a-InGaZnO4, Te atom occupying a Ga site, mean over sites, Fermi level at the valence band's top, against trigonal Te and α-Ga / r2SCAN meta-GGA (remark: the same calculation in HSE06 failed its lab check; a learned potential made the glass; only 3 of 6 sites gave a value) / formation energy E^f[X^q] at q = 0 4.64 eV
Pb2Mg(BO3)2 in #12 / r2SCAN shifted to the HSE06 gap / refractive index n (λ → ∞) 2.11 / high-frequency dielectric constant ε_∞ 4.47 / real part of the complex refractive index at 589 nm 2.18 / double refraction at long wavelengths 0.145 / birefringence at 589 nm 0.167 / Abbe coefficient 23
Zr2ON2 in #1 / r2SCAN shifted to the HSE06 gap / direct absorption onset at α = 1 μm⁻¹ 3.36 eV / computed absorption threshold measured from the band-gap energy 0.49 eV / direct absorption onset at α = 10 μm⁻¹ 3.92 eV / coefficient of direct absorption for 589 nm light 0.00 per μm / maximum theoretical PV efficiency for a 0.5-micrometer-thick absorber (direct absorption only) 2.2 %
Y3Ni2PtIn3 in #189 / r2SCAN meta-GGA / free-carrier plasma energy without interband screening 3.78 eV / lowest bare plasma energy over all polarisations 3.11 eV / lowest plasmon frequency 12.63 eV / fraction of incident sunlight absorbed by an opaque specimen 45 % / T_vis of a 10 nm film 23 % / spectral width of the hyperbolic regime 0.00 eV
NiCdF6 in R-3, neutral Ni interstitial, 32-atom cell / DFT (PBEsol) / total magnetization of the cell 4.002 Bohr magnetons / highest spin magnetic moment among all atomic sites 1.535 Bohr magnetons
ErHCl in R-3m / r2SCAN+rVV10 / axial strain ε_a (%) at a volume strain of 1% 0.15 / percent c-axis strain at 1% volumetric strain 0.70
InAlSb2 in #115, Si-for-Al substitution / r2SCAN+rVV10 with HSE06 band edges / zero-phonon line for hole capture in charge state 0 1.05 eV / reorganization energy for hole capture by the q = 0 defect 0.11 eV / mean phonon energy ħω for hole capture at q = 0 24 meV / S (Huang–Rhys, lower bound) for h⁺ capture at q = 0 4.8 / classical hole capture barrier from the configuration coordinate diagram (initial charge 0) 1.94 eV / PL peak position for radiative hole capture by the 0 charge state 0.93 eV
Be4Se3O in #215 / r2SCAN meta-GGA / average volume per atom 14 Å³ per atom